In2Cu2RhNiZr2 (P-4m2); r²SCAN; Zr 4d contribution to N(EF) in states per eV per Zr atom: 1.13; Ni 3d contribution to N(EF) in states per eV per Ni atom: 0.50; Rh 4d contribution to N(EF) in states per eV per Rh atom: 0.60; Cu 3d contribution to N(EF) in states per eV per Cu atom: 0.24; In 5s contribution to N(EF) in states per eV per In atom: 0.019; In 5p contribution to N(EF) in states per eV per In atom: 0.38
L10 PdMn (P4/mmm); r²SCAN; Mn 3d contribution to N(EF) in states per eV per Mn atom: 0.051; Pd 4d contribution to N(EF) in states per eV per Pd atom: 0.028
Zn8Au5Pd (I-4); r²SCAN; Pd 4d contribution to N(EF) in states per eV per Pd atom: 0.15; Au 5d contribution to N(EF) in states per eV per Au atom: 0.056; Zn 3d contribution to N(EF) in states per eV per Zn atom: 0.008
Ca2CuGe3 (P6/mmm); r²SCAN; Ca 3d contribution to N(EF) in states per eV per Ca atom: 0.31; Cu 3d contribution to N(EF) in states per eV per Cu atom: 0.059; Ge 4s contribution to N(EF) in states per eV per Ge atom: 0.010; Ge 4p contribution to N(EF) in states per eV per Ge atom: 0.22
Ni6Mo2P3 (Pmmn); r²SCAN; Mo 4d contribution to N(EF) in states per eV per Mo atom: 1.17; Ni 3d contribution to N(EF) in states per eV per Ni atom: 0.60; P 3p contribution to N(EF) in states per eV per P atom: 0.14
SrLaPt2As2 (P-3m1); r²SCAN; Sr 4d contribution to N(EF) in states per eV per Sr atom: 0.091; La 5d contribution to N(EF) in states per eV per La atom: 0.16; La 4f contribution to N(EF) in states per eV per La atom: 0.042; Pt 5d contribution to N(EF) in states per eV per Pt atom: 0.18; As 4s contribution to N(EF) in states per eV per As atom: 0.019; As 4p contribution to N(EF) in states per eV per As atom: 0.21
Ni2VTe2Se (P21/m); r2SCAN+rVV10; Ni 3d contribution to N(EF) in states per eV per Ni atom: 0.50; V 3d contribution to N(EF) in states per eV per V atom: 0.44; Te 5s contribution to N(EF) in states per eV per Te atom: 0.007; Te 5p contribution to N(EF) in states per eV per Te atom: 0.36; Se 4p contribution to N(EF) in states per eV per Se atom: 0.13
Au2AgCa (Cmcm); r²SCAN; Ca 3d contribution to N(EF) in states per eV per Ca atom: 0.33; Ag 4d contribution to N(EF) in states per eV per Ag atom: 0.028; Au 5d contribution to N(EF) in states per eV per Au atom: 0.048
Y4SbAs2 (Cmcm); r2SCAN+rVV10; Y 4d contribution to N(EF) in states per eV per Y atom: 0.83; Sb 5s contribution to N(EF) in states per eV per Sb atom: 0.006; Sb 5p contribution to N(EF) in states per eV per Sb atom: 0.067; As 4s contribution to N(EF) in states per eV per As atom: 0.004; As 4p contribution to N(EF) in states per eV per As atom: 0.063
CoCaGe3 (Cmmm); r²SCAN; Ca 3d contribution to N(EF) in states per eV per Ca atom: 0.29; Co 3d contribution to N(EF) in states per eV per Co atom: 1.07; Ge 4s contribution to N(EF) in states per eV per Ge atom: 0.038; Ge 4p contribution to N(EF) in states per eV per Ge atom: 0.28
CdCu2GeTe2Se2 (Fmm2); r2SCAN+rVV10; Cu 3d contribution to N(EF) in states per eV per Cu atom: 0.008; Cd 4d contribution to N(EF) in states per eV per Cd atom: 0.00; Ge 4s contribution to N(EF) in states per eV per Ge atom: 0.001; Ge 4p contribution to N(EF) in states per eV per Ge atom: 0.00; Te 5s contribution to N(EF) in states per eV per Te atom: 0.00; Te 5p contribution to N(EF) in states per eV per Te atom: 0.012
double perovskite IrYbSr2O6; r²SCAN; Sr 4d contribution to N(EF) in states per eV per Sr atom: 0.028; Yb 5d contribution to N(EF) in states per eV per Yb atom: 0.074; Yb 4f contribution to N(EF) in states per eV per Yb atom: 0.65; Ir 5d contribution to N(EF) in states per eV per Ir atom: 0.99; O 2p contribution to N(EF) in states per eV per O atom: 0.11
ZnLa2Si (Imm2); r²SCAN; La 5d contribution to N(EF) in states per eV per La atom: 0.61; La 4f contribution to N(EF) in states per eV per La atom: 0.096; Zn 3d contribution to N(EF) in states per eV per Zn atom: 0.011; Si 3p contribution to N(EF) in states per eV per Si atom: 0.22
Fe3Ni6Ga (P21/m); r²SCAN; Fe 3d contribution to N(EF) in states per eV per Fe atom: 0.57; Ni 3d contribution to N(EF) in states per eV per Ni atom: 0.53; Ga 4s contribution to N(EF) in states per eV per Ga atom: 0.052; Ga 4p contribution to N(EF) in states per eV per Ga atom: 0.22
Mg3Pt3CuZn2 (P-62m); r²SCAN; Pt 5d contribution to N(EF) in states per eV per Pt atom: 0.17; Cu 3d contribution to N(EF) in states per eV per Cu atom: 0.054; Zn 3d contribution to N(EF) in states per eV per Zn atom: 0.006
Ga7Zn5 (C2/m); r²SCAN; Zn 3d contribution to N(EF) in states per eV per Zn atom: 0.011; Ga 4s contribution to N(EF) in states per eV per Ga atom: 0.13; Ga 4p contribution to N(EF) in states per eV per Ga atom: 0.27
Zn4La3Ge4 (C2/m); r²SCAN; La 5d contribution to N(EF) in states per eV per La atom: 0.54; La 4f contribution to N(EF) in states per eV per La atom: 0.063; Zn 3d contribution to N(EF) in states per eV per Zn atom: 0.008; Ge 4s contribution to N(EF) in states per eV per Ge atom: 0.012; Ge 4p contribution to N(EF) in states per eV per Ge atom: 0.14
UPa2Cs2Se6 (C2/m); r2SCAN+rVV10; Pa 6d contribution to N(EF) in states per eV per Pa atom: 0.33; Pa 5f contribution to N(EF) in states per eV per Pa atom: 0.85; U 6d contribution to N(EF) in states per eV per U atom: 0.17; U 5f contribution to N(EF) in states per eV per U atom: 0.12; Se 4p contribution to N(EF) in states per eV per Se atom: 0.025
Pt12TiY3 (P4/mmm); r²SCAN; Y 4d contribution to N(EF) in states per eV per Y atom: 0.18; Ti 3d contribution to N(EF) in states per eV per Ti atom: 0.37; Pt 5d contribution to N(EF) in states per eV per Pt atom: 0.61
Rh4GeSb3 (Pm); r²SCAN; Rh 4d contribution to N(EF) in states per eV per Rh atom: 0.49; Ge 4s contribution to N(EF) in states per eV per Ge atom: 0.053; Ge 4p contribution to N(EF) in states per eV per Ge atom: 0.16; Sb 5s contribution to N(EF) in states per eV per Sb atom: 0.054; Sb 5p contribution to N(EF) in states per eV per Sb atom: 0.20
NaAg2TcCl8 (P2/m); r2SCAN+rVV10; Ag 4d contribution to N(EF) in states per eV per Ag atom: 0.46; Tc 4d contribution to N(EF) in states per eV per Tc atom: 0.078; Cl 3p contribution to N(EF) in states per eV per Cl atom: 0.18
RuZr2B6 (Pbam); r²SCAN; Zr 4d contribution to N(EF) in states per eV per Zr atom: 0.38; Ru 4d contribution to N(EF) in states per eV per Ru atom: 0.59; B 2p contribution to N(EF) in states per eV per B atom: 0.081
AlNiTa4 (P4/mcc); r²SCAN; Ta 5d contribution to N(EF) in states per eV per Ta atom: 0.82; Ni 3d contribution to N(EF) in states per eV per Ni atom: 0.37; Al 3p contribution to N(EF) in states per eV per Al atom: 0.084
AgPd9Ta2 (P4/mmm); r²SCAN; Ta 5d contribution to N(EF) in states per eV per Ta atom: 0.35; Pd 4d contribution to N(EF) in states per eV per Pd atom: 0.10; Ag 4d contribution to N(EF) in states per eV per Ag atom: 0.12